Computed values

RhAs2O6 [P42/mnm] by r²SCAN+DMFT at 600 K, paramagnetic, with an assumed rate for phonons (remark: with mostly assumed scattering) -> resistivity at 600 K by DMFT 98 μΩ cm, Seebeck coefficient at 600 K by DMFT -9.6 μV/K
RbMn₂Se₄ [P2/m] by r²SCAN+DMFT at 600 K with a fixed double counting, paramagnetic, with an assumed rate for phonons -> resistivity at 600 K by DMFT 505 μΩ cm, Seebeck coefficient at 600 K by DMFT -43.8 μV/K
Co2NbGa [Fm-3m] by r²SCAN+DMFT at 600 K with a fixed double counting, paramagnetic, with an assumed rate for phonons -> resistivity at 600 K by DMFT 143 μΩ cm